DFT results

compound  space group  functional  remark  ratio of bulk modulus to shear modulus  longitudinal acoustic velocity [km s⁻¹]  shear wave velocity [km s⁻¹]  average sound velocity [km s⁻¹]  Debye temp. [K]  κ$_{L}$,min [W/(m K)]
Cu$_{2}$GaAlS$_{4}$  I$\bar{4}$2m  r2SCAN  -  2.32  5.92  3.10  3.47  391  0.97
V$_{4}$CrPt$_{5}$  P4/mmm  r2SCAN  metallic, and in good metals electrons carry most of the heat  1.62  5.25  3.05  3.39  416  1.1
LaRhAuAl$_{2}$  P4/nmm  r2SCAN  metallic, and in good metals electrons carry most of the heat  2.36  4.56  2.37  2.65  292  0.71
YMg4Co  Pmma  r2SCAN  metallic, and in good metals electrons carry most of the heat  1.67  5.33  3.07  3.41  364  0.82
CuV$_{2}$Te$_{2}$O$_{10}$  P$\bar{1}$  r2SCAN  -  1.44  4.79  2.87  3.18  415  1.1
ZrTaMn  Imma  r2SCAN  metallic, and in good metals electrons carry most of the heat  1.82  4.58  2.58  2.87  325  0.79
BaSrYWO$_{6}$  P$\bar{1}$  r2SCAN+U  -  2.22  5.84  3.10  3.46  423  1.1
HfGe$_{2}$O$_{6}$  C2/c  r2SCAN  -  1.83  5.31  2.99  3.33  411  1.1